Calculated properties

1. C₆H₁₄Cl₄CoSb₂ [P2₁/c, #14]: HSE06+D3 (remark: another spin order may be lower) total magnetization 3.00 μB per formula unit